First-principles data

| Compound | Space group | Case | Method | Remark | Result |
|---|---|---|---|---|---|
| Se1 Ta2 | P4/nmm, #129 | - | vdW-DF-cx | - | calculated band gap of a free layer 0.00 eV |
| Au3 Y1 Zn2 | P63/mmc, #194 | - | r²SCAN | - | energy of formation -0.57 eV per atom |
| La1 Mg1 Ni2 Si2 | P-3m1, #164 | - | PET-OMat-S (machine-learned potential) | - | volume 17.0 Å³ per atom |
| Pd2 Pt3 Sc4 | C2/m, #12 | - | r²SCAN | - | absorption of a small sphere in water (400 to 700 nm) 18 μm²/μm³; absorption of a small sphere in water (700 to 1350 nm) 6.7 μm²/μm³ |
| GaOF | Fddd | - | r²SCAN | - | nearest neighbours (Ga–F) 1.94 Å; nearest neighbours (Ga–O) 2.00 Å |
| Ga1 N1 Sc3 | Pm-3m, #221 | - | r²SCAN | - | bulk modulus 119 GPa |
| Se3 Sn2 | P-3m1, #164 | - | r2SCAN+rVV10 | - | bulk modulus 38 GPa |
| Cs1 F6 Ni1 Tl1 | Imma, #74 | - | r2SCAN+U | - | electron mass (along b) 0.74 m_e; electron mass (along a) 0.90 m_e; electron mass (along c) 1.0 m_e |
| Sc9 Y1 Zr2 | P4/mmm, #123 | - | r²SCAN | - | electrons per atom (filled shells, Y 4d) 2.3; band centre from the Fermi level (filled shells, Y 4d) -1.10 eV; electrons per atom (filled shells, Sc 3d) 1.8; band centre from the Fermi level (filled shells, Sc 3d) -0.97 eV; electrons per atom (filled shells, Zr 4d) 3.3; band centre from the Fermi level (filled shells, Zr 4d) -0.99 eV |
| Ti7TaC8 | Fm-3m | dilute O solute on C's site | r²SCAN | with a chemical potential of -1.02 eV for the replaced atom | heat of solution from its element -5.36 eV |
| C13H13AgN4O3S | P-1 | (-111) surface, ending in half a plane of H over CH, from the bulk band edges | r2SCAN+rVV10 | - | surface ionization energy 5.38 eV |
| Co4 Ga4 Y3 | I-43m, #217 | - | r²SCAN | - | states at the Fermi level per eV per atom of its element (Y 4d) 0.69; states at the Fermi level per eV per atom of its element (Co 3d) 0.87; states at the Fermi level per eV per atom of its element (Ga 4s) 0.029; states at the Fermi level per eV per atom of its element (Ga 4p) 0.31 |
| At2 Lu2 Pb1 | P-3m1, #164 | - | r2SCAN+rVV10 | - | hole mass (in the ab plane) 0.44 m_e; hole mass (along c) 5.7 m_e |
| Co1 Eu1 O1 S1 | P63mc, #186 | - | r²SCAN | - | mean on site force constant (Eu) 132 N/m; mean on site force constant (Co) 142 N/m; mean on site force constant (O) 149 N/m; mean on site force constant (S) 125 N/m |
| 2D heterostructure HgI2/In2Se3-tet | - | - | r2SCAN+rVV10 | - | binding energy 9.15 meV/Å²; spacing 3.61 Å; interface dipole 0.0180 eV |
| Pt8 Rh1 | I4/mmm, #139 | - | r²SCAN | - | magnetisation 0.42 T; spin polarisation at Fermi level -26 % |